At the SevenNet-l3i5 (machine-learned potential) level, intermetallic Ti6Zn2Al3In (space group I4mm) shows a bulk modulus of 120 GPa.
According to r2SCAN+rVV10, Pb2ThCl8 (space group Cm) has an electron density of states mass of 1.8 m_e, an effective density of conduction states at 300 K of 6.1e+19 per cm³, a distance to the next conduction band of 0.45 eV, a hole mass of 1.3 m_e, a hole density of states mass of 3.3 m_e and an effective density of valence states at 300 K of 1.5e+20 per cm³.
According to r2SCAN+rVV10, CoGeNS2 (space group P2_1/c) has a density of 4.68 g/cm³, an energy above competing phases of 168 meV/atom and a cohesive energy of 4.24 eV/atom.
At the r2SCAN meta-GGA level, Zn2InPN4 (space group Pmn2_1) shows a highest polar longitudinal frequency of 959 cm-1.
According to HSE06 + spin-orbit coupling, YBiS3 (space group P21/m) has a undoped Seebeck coefficient (900 K) of 102 μV/K.
At the r2SCAN meta-GGA level, intermetallic ErZn12 (space group I4/mmm) shows a nearest neighbours (Zn–Zn) of 2.54 Å and a nearest neighbours (Er–Zn) of 3.09 Å.
At the r2SCAN+rVV10 level, orthorhombic Cu3Al(021) deposited on hexagonal WS2(0001) shows a shortest distance across of 2.48 Å and an interface dipole of 0.18 eV.
According to r2SCAN+rVV10, CuZnTe2 (space group I-42d) has a field gradient Vzz (Cu) of -0.06 ×10²¹ V/m², a field gradient's asymmetry (Cu) of 0.00, a quadrupole coupling size (Cu) of 0.344 MHz, a highest NQR line (Cu) of 0.172 MHz, a field gradient Vzz (Zn) of 0.10 ×10²¹ V/m² and a field gradient's asymmetry (Zn) of 0.00.
At the r2SCAN+U level, Mg3Ni3MnO8 (space group R-3m) shows a rms displacement along one axis at 0 K (Mg) of 0.048 Å, a rms displacement along one axis at 0 K (Ni) of 0.038 Å, a rms displacement along one axis at 0 K (Mn) of 0.033 Å and a rms displacement along one axis at 0 K (O) of 0.051 Å.
According to HSE06 hybrid DFT, the calcium magnesium platinum oxide Ca2MgPtO6 (space group P2_1/c) has an electronic permittivity of 11.7, a refractive index of 3.42, a birefringence of 0.738, a reflectance below the gap of 0.300 and an electronic polarisability of 21.5 Å³ per formula unit.
At the DFT (PBEsol) level, RbKTe5 (space group Cm) shows a formation energy of -0.51 eV/atom.
At the r2SCAN meta-GGA level, the ytterbium ruthenium oxide YbRu2O6 (space group P-31m) shows a sizes of spin moments (with spin-orbit coupling, Yb) of 0.70 μB and a sizes of spin moments (with spin-orbit coupling, Ru) of 1.33 μB.
According to r2SCAN+rVV10, C3H10Cd2N2Se2 (space group Cmc2_1) has an electron effective mass of 0.55 m_e.
At the r2SCAN+rVV10 level, a (100) slab of vanadium fluoride VF5 (space group Pnma) (terminated by 2 F (out of VF2), with half a layer of F, half a layer of F, V, V (out of VF2), F, 3 F, 3 F, F, VF2, V and 4 F beneath) shows a surface energy of 0.13 J/m2.
According to PET-OMat-S (machine-learned potential), intermetallic W2Co3Al (space group P4/mmm) has a volume of 12.6 Å³/atom.
At the r2SCAN+rVV10 level, AgHg2BSe4(102) surface (space group I-4) (Se-terminated, with AgHg2BSe2 beneath, from the bulk band edges) shows a surface ionization energy of 5.44 eV.